First-principles data

compound & space group & theory & result \\
\hline
BaSrHf2O6 & P4/mmm & GGA-PBEsol & volume of the conventional unit cell 140.4 Å³; number of atoms in the cell 10; volume per atom 14.04 Å³ \\
monoclinic CrGeI$_4$ & P2/m, monoclinic & r2SCAN+rVV10 & unit cell volume (Z = 1) 204.5 Å³ \\